DFT results

PBEsol predicts that As₃Sc₄Te (Cmmm, #65) has a magnetic moment of 0.00 μB/atom.
r2SCAN+rVV10 gives Ca₂I₆Mn (P3̄1m, #162) (0.5 GPa) a magnetic moment of 0.56 μB/atom.
r2SCAN+U gives bixbyite-type chromium sesquioxide a magnetic moment of 1.20 μB/atom.
r2SCAN gives CoNiGa2 (Fm-3m) a magnetic moment of 0.34 μB/atom.
r2SCAN gives LiAgRe2O8 (I-4) a magnetic moment of 0.00 μB/atom.
MS-B86bl gives FeCo3Pd (P-1) a magnetic moment of 1.70 μB/atom.
r2SCAN+rVV10 predicts that Fr₂NpS₄ (I4/mmm, #139) has a magnetic moment of 0.00 μB/atom.
r2SCAN predicts that As₂O₉Si₃ (P6₃/m, #176) has a magnetic moment of 0.00 μB/atom.
r2SCAN predicts that AgMn₂Si₂Te₆ (P3̄1c, #163) has a magnetic moment of 0.83 μB/atom.
PBEsol predicts that CrN₄Nb₂Ti (Imma, #74) has a magnetic moment of 0.27 μB/atom.
r2SCAN predicts that Ba₄Nb₂₅O₄₀ (P2/m, #10) has a magnetic moment of 0.00 μB/atom.
HSE06 gives the (110) surface of Pd2Ni (Immm) (10.8 Å film) a magnetic moment of 0.58 μB/atom.
r2SCAN+rVV10 predicts that příbramite (CuSbSe2) (Pnma) has a magnetic moment of 0.00 μB/atom.
r2SCAN predicts that Fe2Pd8Sb (C2/m) has a magnetic moment of 0.74 μB/atom.
r2SCAN+U predicts that BaY2NiO5 (Immm) has a magnetic moment of 0.00 μB/atom.
r2SCAN gives FePd₅ (R32, #155) a magnetic moment of 0.83 μB/atom.
HSE12 gives monoclinic wolframite-type cupric tungstate (remark: not the ground state) a magnetic moment of 0.17 μB/atom.
r2SCAN predicts that AcH₈LiMn₂ (R3̄, #148) has a magnetic moment of 0.00 μB/atom.
r2SCAN gives SiSnTi (P1̄, #2) a magnetic moment of 0.00 μB/atom.
r2SCAN predicts that eta-phase (Nb₃Ni₂Si) has a magnetic moment of 0.00 μB/atom.
r2SCAN+rVV10 gives CsPuGeS3 (P21/m) a magnetic moment of 0.83 μB/atom.
r2SCAN+U predicts that Eu2ZnNiO6 (P21/c) has a magnetic moment of 1.20 μB/atom.
r2SCAN gives SrGe2O5 (C2/c) a magnetic moment of 0.00 μB/atom.
HISS predicts that EuOF (R-3m) has a magnetic moment of 2.00 μB/atom.
r2SCAN gives CoNi₂Rh (Ama2, #40) a magnetic moment of 1.15 μB/atom.
r2SCAN gives Cs₂Ni₂PuS₄ (C2/m, #12) a magnetic moment of 0.22 μB/atom.
HSE12s gives the (010) surface of triiron boride (Fe₃B) (Pnma, #62) (13.0 Å thick film) a magnetic moment of 2.14 μB/atom.
r2SCAN gives HfFeB3 (Cmcm) a magnetic moment of 0.00 μB/atom.
r2SCAN+rVV10 gives Fe₃RuS₈ (P2/m, #10) a magnetic moment of 0.00 μB/atom.
r2SCAN+rVV10 predicts that Cs6TiS4 (P63mc) has a magnetic moment of 0.00 μB/atom.
HSE06 predicts that PbMn2Cl6 (P-31m) has a magnetic moment of 1.11 μB/atom.
r2SCAN predicts that NiV3S6 (P-1) has a magnetic moment of 0.30 μB/atom.